Computed values

Cs₂Ba₂AsSb (space group P4mm, no. 99); r2SCAN+D4; unit cell volume 293.3 Å³; number of formula units Z 1
B₂NAs (space group P6̄m2, no. 187); optB88-vdW; unit cell volume 54.84 Å³; number of atoms in the cell 4; volume per atom 13.71 Å³
SrPdBr₆ (space group R3̄, no. 148); DFT-r2SCAN; cell volume (hexagonal axes, 24 atoms) 737.4 Å³
TiMoN2 (space group P-6m2); DFT-PBE; cell volume 39.16 Å³; number of formula units Z 1; volume per atom 9.790 Å³
SnGe₅Se₁₂ (space group C2, no. 5); MACE-MPA-0+D3(BJ) (machine-learned potential); unit-cell volume (Z = 2) 1030 Å³
TlAlCr₂O₈ (space group C2/m, no. 12); r2SCAN+rVV10; volume of the unit cell 345.6 Å³; number of atoms in the cell 24
rock salt LaN (space group Fm3̄m, no. 225); RPBE; unit cell volume 152.5 Å³; number of atoms in the cell 8
ScAlO₃ (space group R3̄, no. 148); DFT-PBEsol; cell volume (hexagonal axes, 30 atoms) 291.3 Å³; volume per atom 9.710 Å³
BaAg₂SiSe₄ (space group I222, no. 23); DFT-HSE06; unit cell volume 425.5 Å³; number of atoms in the cell 16; volume per atom 26.59 Å³
Cs2Li2PtO4 (space group C2/m); SevenNet-0 (machine-learned potential); unit cell volume (18 atoms) 269.7 Å³; volume per atom 14.98 Å³
ReNi (space group Pmma, no. 51); DFT-r2SCAN; conventional cell volume (4 atoms) 50.00 Å³
PbZrO₃ (space group P4mm, no. 99); DFT-r2SCAN; unit cell volume 73.14 Å³; number of formula units Z 1; volume per atom 14.63 Å³
RbTlCl₂F₂ (space group Cmcm, no. 63); r2SCAN+rVV10; conventional cell volume 604.8 Å³; number of atoms in the cell 24
Pd₄InGaAl₄ (space group C2/m, no. 12); DFT-HSE06; unit cell volume 334.8 Å³; number of atoms in the cell 20
ordered GeTe₀.₇₅S₀.₂₅ (space group R3m, no. 160); DFT-r2SCAN; volume of the conventional unit cell (hexagonal axes, 24 atoms) 631.7 Å³; volume per atom 26.32 Å³
Cs3LaI6 (space group P42/m); DFT-r2SCAN; conventional cell volume 1015 Å³; number of atoms in the cell 20